Computed values

Within r²SCAN+rVV10, NbNi2S3 [P2_1/m] is found to have an average Bader volume of Ni of 11.2 Å^3, an average Bader volume of Nb of 12.4 Å^3 and an average Bader volume of S of 22.4 Å^3.
Within r²SCAN+rVV10, amorphous Nb61La17Ti12Si10 oxide (remark: a learned potential made the glass) is found to have a mean Born effective charge (BEC) on lanthanum atoms of 4.57 e, a mean Born effective charge (BEC) on niobium atoms of 5.89 e, a mean Born effective charge (BEC) on oxygen atoms of -2.40 e, a mean Born effective charge (BEC) on silicon atoms of 3.95 e and a mean Born effective charge (BEC) on titanium atoms of 4.93 e.
C14H26N2O10 [P1] was studied in r²SCAN + SOC, where its hole-band spin splitting equals 0.00 meV and its spin splitting of the conduction band equals 0.00 meV.
Within r2SCAN, YCoNi2 [R-3m] is found to have an Y 4d partial density of states at the Fermi level per eV per Y atom of 0.54, a Co 3d partial density of states at the Fermi level per eV per Co atom of 1.28 and a Ni 3d partial density of states at the Fermi level per eV per Ni atom of 0.55.
Ni5AuSn6 [R-3] was studied in r²SCAN+rVV10, where its atomic volume equals 17.7 Å³/atom.
Electrons in BaCa2P2 [P-3m1] was studied in HSE06 + SOC, where its thermopower at 900 K for a doping level of 1e+18 cm⁻³ equals -671 μV K⁻¹, its thermopower at 900 K for a doping level of 1e+19 cm⁻³ equals -473 μV K⁻¹, its thermopower at 900 K for a doping level of 1e+20 cm⁻³ equals -278 μV K⁻¹ and its thermopower at 900 K for a doping level of 1e+21 cm⁻³ equals -108 μV K⁻¹.
Electrons in Mg3Si2O5(OH)4 [P31m] was studied in HSE06 + SOC, where its largest ratio of power factor to scattering time at 300 K equals 3.0 ×10¹⁰ W/(m K² s), its largest ratio of power factor to scattering time at 600 K equals 8.2 ×10¹⁰ W/(m K² s) and its largest ratio of power factor to scattering time at 900 K equals 15 ×10¹⁰ W/(m K² s).
Within r2SCAN, MoNiPt6 [P4/mmm] is found to have a bulk modulus B of 257 GPa.
Hf2MnCo [P4/mmm] was studied in r2SCAN, where its D(E_F) with spin-orbit interaction equals 0.58 per eV per atom and its cohesive energy with SOC equals 5.17 eV/atom.
Within r²SCAN + SOC, Lu(SeO3)F [P21/m] is found to have a hole-band spin splitting of 0.00 meV, a VB spin-splitting coefficient α of 0.00 eV Å, a spin splitting of the conduction band of 0.00 meV and a SOC-induced spin-splitting parameter α (conduction band) of 0.00 eV Å.
Within r2SCAN, the zeta-Cu10Sn3(0001) surface [P6_3/m] (terminated by 4 Cu, with Cu beneath and, on the other side, CuSn3-terminated, with 4 Cu beneath) is found to have a mean E_surf of 1.21 J m-2 and a mean direction-averaged surface stress (tensile positive) of 3.0 N/m.
rhombohedral pyrochlore La3Zn2Sb3O14 was studied in HSE06, where its theoretical band gap equals 4.00 eV.
Within r2SCAN, BaIn2Ge [Cmcm] is found to have an ε_2^inter(0.5 eV) of 33, an ε_2^inter(0.75 eV) of 28, an ε_2^inter(1 eV) of 28, an ε_2^inter(1.25 eV) of 24, an ε_2^inter(1.5 eV) of 24 and an ε_2^inter(2 eV) of 25.
Within r2SCAN, VPt9Ga2 [P4/mmm] is found to have an electronic DOS at the Fermi energy of 0.66 per eV per atom.
Within r2SCAN, AgCuCdSiSe4 [I-4] is found to have an E_hull of 12 meV atom⁻¹, an atomization energy per atom of 3.28 eV/atom and a mass density of 5.44 g/cm^3.
Within r²SCAN+rVV10, C15H8ClFO2 [P-1] is found to have an E_hull of 265 meV atom⁻¹, an atomization energy per atom of 5.46 eV/atom and a mass density of 1.62 g/cm^3.
CrFe5Al6 [Cmmm] was studied in r2SCAN, where its bulk modulus B equals 120 GPa.
SrMg2AuZn [I4mm] was studied in r2SCAN, where its ΔE_f equals -0.43 eV/atom.
Rb2LiNbS4 [Fddd] was studied in r²SCAN+rVV10 shifted to the HSE06 gap, where its direct absorption onset at α = 1 μm⁻¹ equals 3.26 eV, its theoretical absorption onset relative to the band gap equals 0.13 eV, its direct absorption onset at α = 10 μm⁻¹ equals 3.56 eV, its α_direct at λ = 589 nm equals 0.00 per μm and its limiting efficiency of a 0.5-micrometre-thick solar cell based on the direct absorption spectrum equals 2.4 %.
Within r2SCAN, TaNbGe2As2 [P4mm] is found to have a stiffness coefficient c11 of 269 GPa, a stiffness coefficient c12 of 93.7 GPa, a stiffness coefficient c13 of 77.3 GPa, a stiffness coefficient c33 of 348 GPa, a stiffness coefficient c44 of 84.6 GPa and a stiffness coefficient c66 of 125 GPa.
Within r2SCAN, yttrium orthoaluminate [Cmcm] is found to have a m*_DOS (electrons) of 0.45 m0, an effective density of states for electrons at T = 300 K of 7.5e+18 cm⁻³, an energy difference between the first and second conduction bands of 1.31 eV, a hole mass of 1.4 m0, a m_dh* of 1.4 m0 and a valence-band effective DOS at 300 K of 4.1e+19 cm⁻³.
Ir2TiIn [I4/mmm] was studied in r2SCAN, where its ΔE_f equals -0.67 eV/atom.
Within PBEsol, UNiGa5 [P4/mmm] (remark: not the ground state) is found to have a ΔE_f of -0.32 eV/atom.
cadmium metastannate [R-3c] was studied in r2SCAN, where its atomic volume equals 12.4 Å³/atom.